HSE06 run on Y2O3, Cu migration by the interstitial mechanism, bixbyite, charge +1 (remark: The test that the top is a first-order saddle didn't settle; this method missed its lab check) finished: E_mig for diffusion in three dimensions = 0.79 eV